- NbNi2Si2 (I4/mmm): r2SCAN meta-GGA shear modulus 91.8 GPa, Young's modulus 240 GPa, Poisson ratio 0.31, density 6.94 g/cm³, hydrostatic bulk modulus 208 GPa, universal anisotropy index 0.27
- Ga5N4Sb (R3m): r2SCAN+SOC volume 14.6 Å³/atom
- Nd2TeO6 (P212121): HSE06 hybrid DFT (remark: 4f levels left out) calculated band gap 5.05 eV
- Ca4H6BrCl (C2/m), +3% uniaxial strain along [010]: r2SCAN meta-GGA hole mass (harmonic mean over directions) 0.276 m_e, energy relative to the unstrained cell 2.569 meV/atom, uniaxial stress, positive in tension 1.987 GPa
- U3ScSb5 (P63/mcm): r2SCAN+rVV10 sizes of spin moments (with spin-orbit coupling, U) 2.31 μB, net spin moment (with spin-orbit coupling) 7.01 μB per formula unit
- Ce3Co11B4 (P6/mmm): r2SCAN meta-GGA field gradient Vzz (B) -0.16 ×10²¹ V/m², field gradient's asymmetry (B) 0.00, quadrupole coupling size (B) 0.154 MHz, highest NQR line (B) 0.077 MHz
- Y8Rh5C12 (C2/m): r2SCAN meta-GGA mean Bader charge (Y) 1.85 e, mean Bader charge (Rh) -0.64 e, mean Bader charge (C) -0.96 e
- KPuVBr6 (P-31c): r2SCAN+U+rVV10 formation energy -1.68 eV/atom
- CrNpOSe2 (C2/m): r2SCAN meta-GGA states at Fermi level with spin-orbit coupling 0.32 per eV per atom
- BaMo2O4 (Cmcm): DFT (PBEsol) bulk modulus 203 GPa
- AuCu5In2 (I4/mmm): MACE-MPA-0 (machine-learned potential) shear modulus (Hill average) 36.74 GPa, Young's modulus (Hill average) 99.29 GPa, elastic constant C11 162.6 GPa, elastic constant C12 74.86 GPa, elastic constant C13 98.10 GPa, elastic constant C33 132.8 GPa
- TaNi4Ir (F-43m): r2SCAN meta-GGA colour CIELAB (L*) 81, colour CIELAB (a*) 1, colour CIELAB (b*) 2, colour CIELAB (C*) 3
- ZrGeAs (Pnma): r2SCAN meta-GGA plasma frequency 3.45 eV, rms Fermi velocity 4.24 ×10⁵ m/s, resistivity times mean free path 18.6 ×10⁻¹⁶ Ω m², lowest plasma frequency 2.29 eV, highest plasma frequency 3.94 eV, resistivity times mean free path along best axis 13.6 ×10⁻¹⁶ Ω m²
- Ag2CrO4 (Pnma): r2SCAN meta-GGA magnetic moment 0.00 μB/atom
- ScAg2InS4 (P2/m): r2SCAN meta-GGA calculated smallest direct gap 1.814 eV
- Ga3Al2N4P (Cm), -1% biaxial strain in the (010) plane: r2SCAN meta-GGA lattice constant a 10.75 Å, lattice constant b 3.303 Å, lattice constant c 7.965 Å, density 4.761 g/cm³, mean distance to the nearest neighbour 1.956 Å, shortest distance from P to its first shell of neighbours 2.230 Å
- MgZn2Se3 (I-4m2), (100) surface, 6.1 Å film: r2SCAN meta-GGA surface energy 0.49 J/m2
- NbRu6Al5 (Immm): r2SCAN meta-GGA wavelength (dip in reflectance) 630 nm, reflectance (dip in reflectance) 36 %
- Rh2AgSn2 (P4/mbm): r2SCAN meta-GGA unscreened plasma energy of free electrons 4.20 eV, lowest plasmon 12.10 eV, sunlight absorbed by an opaque piece 49 %, daylight through a 10 nm film 30 %, width of hyperbolic range 0.00 eV, mean interband ε2 from 800 to 2500 nm 20
- Ca4Ir6O19 (I23): r2SCAN meta-GGA (remark: has imaginary modes) most imaginary phonon frequency -11 cm-1
- CdC2O4·3H2O (P-1): r2SCAN+rVV10 energy above hull 37 meV/atom, cohesive energy 4.35 eV/atom, density 2.83 g/cm³
- Ga7PAs6 (R3m): HSE06 hybrid DFT calculated widest gap near the Fermi level 1.524 eV, calculated gap between filled and empty levels 1.524 eV
- Sr6AsP3 (Cm): HSE06 hybrid DFT (remark: doubtful: it includes the strain energy of another functional's geometry) energy of mixing from Sr3P2 and Sr3As2 in the P-3m1 structure 2.000 meV/atom
- FePtNi2 (I4/mmm), neutral Ni vacancy (site 2 of 2), 48-atom host supercell, chemical potentials taken from the elemental phases: MACE-MPA-0 (machine-learned potential) formation energy 1.54 eV